DFT results

Formula & Space group & Case & Theory & Remark & Calculated Kane energy of the transition across the least direct gap [eV] \\
\hline
Rb2TiAs2 & Ibam & gap: own, wavelength: 589, thickness: 500 & r²SCAN & - & 0.00 \\
DySb3S6 & P21/m, no. 11 & - & r2SCAN+rVV10 & 4f levels left out & 0.07 \\
Tl4CdNb2O8 & C2, no. 5 & - & r²SCAN & - & 0.20 \\